DFT results

crystal & symmetry & case & functional & result & lab value \\
\hline
FrBaP (francium barium phosphide) & P4/nmm, no. 129 & element: Ba & r2SCAN+rVV10, harmonic & ω_upper/ω_lower of the lowest phonon gap (r2SCAN, 1 if none) 1.5; DFT-r2SCAN zero point energy 17.5 meV atom⁻¹; r2SCAN vibrational entropy at 298 K 157.5 J/(mol K); harmonic phonon specific heat Cph at 298 K using the r2SCAN functional 72.9 J/(mol K); Ba phonon band center from r2SCAN 79 cm⁻¹ & - \\
Lu2HgS4 (lutetium mercury sulfide) & P-1, no. 2 & - & r2SCAN+rVV10, harmonic & ω_upper/ω_lower of the lowest phonon gap (r2SCAN, 1 if none) 1.18; DFT-r2SCAN zero point energy 33.5 meV atom⁻¹; r2SCAN vibrational entropy at 298 K 248.5 J/(mol K) & - \\
Ca2ScSbO6 & R3, no. 146 & - & r2SCAN, harmonic & ω_upper/ω_lower of the lowest phonon gap (r2SCAN, 1 if none) 1.08; DFT-r2SCAN zero point energy 64.5 meV atom⁻¹; r2SCAN vibrational entropy at 298 K 194 J/(mol K) & - \\
Y-Ni-Sn compound Y2Ni2Sn & P4/mbm, no. 127 & - & r2SCAN, harmonic & ω_upper/ω_lower of the lowest phonon gap (r2SCAN, 1 if none) 1.07; DFT-r2SCAN zero point energy 23.0 meV atom⁻¹; r2SCAN vibrational entropy at 298 K 198.0 J/(mol K) & - \\
KBH4 & F-43m & - & r2SCAN, harmonic & ω_upper/ω_lower of the lowest phonon gap (r2SCAN, 1 if none) 1.44; DFT-r2SCAN zero point energy 177.8 meV atom⁻¹; r2SCAN vibrational entropy at 298 K 95.4 J/(mol K) & standard entropy 106.6 J/(mol K) (cubic, 298 K) \\
PdBr2 & R-3m & - & r2SCAN+rVV10, harmonic & ω_upper/ω_lower of the lowest phonon gap (r2SCAN, 1 if none) 1.09; DFT-r2SCAN zero point energy 22.9 meV atom⁻¹; r2SCAN vibrational entropy at 298 K 120.9 J/(mol K); harmonic phonon specific heat Cph at 298 K using the r2SCAN functional 72.3 J/(mol K) & PdBr2 (monoclinic, P21/c): standard entropy 140 J/(mol K) \\
Co2Ge3Se3 & R-3 & element: Ge & r2SCAN+rVV10, harmonic & ω_upper/ω_lower of the lowest phonon gap (r2SCAN, 1 if none) 1.03; DFT-r2SCAN zero point energy 37.6 meV atom⁻¹; r2SCAN vibrational entropy at 298 K 228.8 J/(mol K); Ge phonon band center from r2SCAN 178 cm⁻¹; mean force constant of Ge (r2SCAN) 155 N/m; RMS displacement of Ge along one axis at 0 K (r2SCAN) 0.0392 Å & - \\
LaIr2Ge2 & P4/nmm & element: Ge & r2SCAN, harmonic & ω_upper/ω_lower of the lowest phonon gap (r2SCAN, 1 if none) 1.11; DFT-r2SCAN zero point energy 26.6 meV atom⁻¹; r2SCAN vibrational entropy at 298 K 186.5 J/(mol K); Ge phonon band center from r2SCAN 191 cm⁻¹; mean force constant of Ge (r2SCAN) 167 N/m; RMS displacement of Ge along one axis at 0 K (r2SCAN) 0.038 Å & - \\
Li-Mg-Hg compound LiMgHg2 & P4/mmm, no. 123 & - & r2SCAN, harmonic & ω_upper/ω_lower of the lowest phonon gap (r2SCAN, 1 if none) 2.1; DFT-r2SCAN zero point energy 26.5 meV atom⁻¹; r2SCAN vibrational entropy at 298 K 171.6 J/(mol K) & - \\
LaYCF & P-3m1, no. 164 & - & r2SCAN+rVV10, harmonic & ω_upper/ω_lower of the lowest phonon gap (r2SCAN, 1 if none) 1.22; DFT-r2SCAN zero point energy 43.9 meV atom⁻¹; r2SCAN vibrational entropy at 298 K 110.0 J/(mol K) & - \\
Mg2VF6 (magnesium vanadium fluoride) & P4_2/mnm, no. 136 & - & harmonic phonons (r2SCAN, with PBE+U's Born charges) & ω_upper/ω_lower of the lowest phonon gap (r2SCAN, 1 if none) 1; DFT-r2SCAN zero point energy 58.3 meV atom⁻¹; r2SCAN vibrational entropy at 298 K 178.2 J/(mol K); harmonic phonon specific heat Cph at 298 K using the r2SCAN functional 182.7 J/(mol K) & - \\
Th-Pa-Co-Sn compound ThPa3Co4Sn4 & P-43m, no. 215 & - & r2SCAN, harmonic & ω_upper/ω_lower of the lowest phonon gap (r2SCAN, 1 if none) 1.05; DFT-r2SCAN zero point energy 22.5 meV atom⁻¹; r2SCAN vibrational entropy at 298 K 492 J/(mol K) & - \\